First-principles data

rev-vdW-DF2 run on body-centered cubic tantalum metal finished: polycrystalline shear modulus G = 64.8 GPa, effective isotropic Young modulus Y = 176 GPa, polycrystalline Poisson's ratio ν = 0.356, c11 = 276 GPa, c12 = 166 GPa, c13 = 166 GPa [expt.: shear modulus = 69 GPa (annealed), Young's modulus = 185 GPa (annealed), Poisson's ratio = 0.34 (polycrystal, annealed, commercial purity), C11 = 267 GPa (single crystal, 300 K), C12 = 158 GPa (bcc, single crystal)]